With vdW-DF2, we obtain for cubic LaV$_2$Al$_{20}$ (space group No. 227) a conventional cell volume of 3227 Å³ and a number of atoms in the cell of 184.
Calculations on MoSSe (space group Pnma) with DFT (PBEsol) yield a conventional cell volume of 203.0 Å³ and a number of atoms in the cell of 12.
With hybrid DFT (HSE06), we obtain for tetragonal Mg$_4$Mn$_2$TiO$_8$ (space group No. 139) a conventional cell volume of 315.0 Å³ and a number of formula units Z of 2.
With DFT (r2SCAN), we obtain for tetragonal NdOs$_2$Al$_2$B (space group No. 123) a conventional cell volume of 99.34 Å³, a number of atoms in the cell of 6 and a volume per atom of 16.56 Å³.